Calculated properties

1. La<sub>5</sub>Al<sub>5</sub>Sn in P-6m2, #187: r2SCAN meta-GGA La 5d PDOS at E<sub>F</sub> (states/eV/La atom) 1.07, La 4f PDOS at E<sub>F</sub> (states/eV/La atom) 0.10, Al 3p PDOS at E<sub>F</sub> (states/eV/Al atom) 0.29, Sn 5s PDOS at E<sub>F</sub> (states/eV/Sn atom) 0.034, Sn 5p PDOS at E<sub>F</sub> (states/eV/Sn atom) 0.13
2. ThGa₂Br₆ in Pnnm: r²SCAN+rVV10 effective mass of electrons 36.00 m₀
3. LiTiSe<sub>2</sub> in R-3m, #166: PBEsol+DMFT max. long-lived d moment (PM state) 0.499 μ_B, largest instantaneous d-shell magnetic moment 1.549 μ_B, quasi-particle mass in units of the bare band mass 1.573
4. copper(II) selenite in P2<sub>1</sub>/c, #14: r²SCAN+U distance to the convex hull 0.0 meV atom⁻¹, ρ 4.69 g cm⁻³
5. Ga6As4PSb in P1: r2SCAN meta-GGA E<sub>f</sub> -0.3 eV per atom
6. TlTiSbO<sub>4</sub> in P2<sub>1</sub>/m, #11: HSE06 hybrid DFT calculated lowest direct bandgap 4.23 eV, bandgap calculated with spin–orbit coupling (SOC) 4.00 eV, calculated minimum direct band gap with spin-orbit coupling 4.14 eV
7. TaNb<sub>2</sub>Ni<sub>2</sub>Al<sub>7</sub> in Cm, #8: HSE06 hybrid DFT calculated band gap 0.0 eV
8. Ca<sub>3</sub>Bi<sub>2</sub>O in Cmcm, #63: r²SCAN+rVV10 ratio of absorption cross-section to particle volume for a small sphere suspended in water at wavelengths of 400 to 700 nm 23 μm²/μm³, ratio of absorption cross-section to particle volume for a small sphere suspended in water at wavelengths of 700 to 1350 nm 11 μm²/μm³
9. ZnGaAl<sub>2</sub> in P6<sub>3</sub>/mmc, #194: r2SCAN meta-GGA imaginary part of the dielectric constant due to interband transitions at 3 eV 6.7, imaginary part of the dielectric constant due to interband transitions at 5 eV 1.3
10. K4(H2P2O7)2·H2O in C2/c, F on O's site, site 4e at 0 0.5 0.25: r²SCAN with HSE06 band edges trap level E<sub>t</sub> − E<sub>v</sub> (+1/−1) 4.44 eV, trap depth E<sub>c</sub> − E<sub>t</sub> (+1/−1) 2.68 eV
11. W<sub>5</sub>MoSi<sub>2</sub> in P-4m2, #115: r²SCAN+SOC average DOS within approximately ±0.2 eV of the Fermi level 0.424 states/eV per atom
12. NiPdSi<sub>2</sub> in P2<sub>1</sub>/m, #11: r2SCAN meta-GGA bulk modulus 173 GPa
13. Al<sub>2</sub>Ga<sub>2</sub>P<sub>3</sub>As in P3m1, #156: PET-OMat-S (machine-learned potential) E<sub>f</sub> -0.5 eV per atom
14. CsLuSe<sub>2</sub> in R-3m, #166: r²SCAN+rVV10 splitting of the top two valence bands 0.00 eV
15. IrCuGa in P-6m2, #187: r2SCAN meta-GGA density of states at the Fermi level with spin-orbit coupling 0.36 per eV per atom
16. hexagonal YGaO3 in P63cm, P substituting for O (site 3 of 4), 1 in 18: r2SCAN meta-GGA ΔE<sub>sub</sub> 7.4 eV
17. La<sub>3</sub>IrIn<sub>3</sub>Sn<sub>2</sub> in P-62m, #189: r2SCAN meta-GGA minimum Ir–In interatomic distance 2.91 Å, minimum La–Ir interatomic distance 3.02 Å, minimum In–Sn interatomic distance 3.08 Å
18. Ru<sub>5</sub>Si<sub>3</sub>(010) on top of Sr<sub>2</sub>NI(0001): r²SCAN+rVV10 (remark: this method failed a lab check: work of separation) work of separation per unit area 0.57 J/m^2
19. In5Te in Cmmm: r2SCAN meta-GGA V/N 28 Å³/atom
20. ZnVO<sub>3</sub> in P-1, #2: r²SCAN+U stiffness matrix element C<sub>11</sub> 141 GPa, stiffness matrix element C<sub>12</sub> 29.8 GPa, stiffness matrix element C<sub>13</sub> 44.7 GPa, stiffness matrix element C<sub>22</sub> 115 GPa, stiffness matrix element C<sub>23</sub> 47.0 GPa, stiffness matrix element C<sub>33</sub> 92.6 GPa
21. La<sub>2</sub>Ni<sub>2</sub>O<sub>5</sub> in C2/c, #15: Boltzmann equation in r²SCAN+U (remark: without scattering by spins) κ<sub>lat</sub> anisotropy ratio (max/min) at 300 K from BTE calculations using r2SCAN with a Hubbard U correction 1.39, lattice thermal conductivity along the least conductive direction at 300 K (BTE, r2SCAN+U) 2.44 W/(m K), average lattice thermal conductivity at 300 K (r2SCAN+U) 2.94 W/(m K)
22. Pt<sub>3</sub>Sn(111) deposited on ZnO(11−20): r²SCAN+rVV10 (remark: this method failed a lab check: a work of adhesion's change between two substrates) interface separation energy 1.62 J/m^2, interfacial work of adhesion (bounded above by 2γ of the metal) 1.62 J/m^2, θ<sub>c</sub> 93 deg
23. Ba(BF4)2 in C2/m, (001) surface, ending in 2 F over B, from the bulk band edges: r2SCAN meta-GGA surface electron affinity 1.2 eV
24. CsAgCu2Cl4 in I222: r²SCAN+rVV10 distance to the convex hull 60 meV atom⁻¹, cohesive energy per atom 3.22 eV per atom, ρ 3.85 g cm⁻³